DFT results

formula; space group; functional; magnetic moment [μB/atom]
V15TiO24; P1, #1; r2SCAN+U; 0.12
Hf4ZnCa23O32; Amm2, #38; r2SCAN0; 0.00
MgHfAgB3; P-3m1; r2SCAN; 0.00
NpPbLi2O6; R3, #146; r2SCAN; 0.00
YSc2Au; Cmcm; r2SCAN; 0.37
Fe2TaSc; Fm-3m, #225; r2SCAN; 0.00
Fe5MnTa6; Immm, #71; r2SCAN; 0.41
wurtzite-stannite SnHgAg2S4; -; HSE06+D3; 0.00
AlLa2Ca; P4/mmm, #123; r2SCAN; 0.00
Fe6Nb7B8; P6/m, #175; r2SCAN; 0.00
TlV5S8; Cm; r2SCAN; 0.14
Co13Fe4Y2; R3m, #160; r2SCAN; 1.69